At the r²SCAN+U level, MgFe3Cr8O16 (space group P-4m2, tetragonal) shows a m_e* in the ab plane of 0.84 m₀ and an effective electron mass in the c direction of 1.7 m₀.
According to r²SCAN+rVV10, CaZnBi2 (space group P4/nmm, tetragonal) has an abs(C_Q) for Zn of 4.41 MHz and a highest Zn NQR frequency of 1.32 MHz.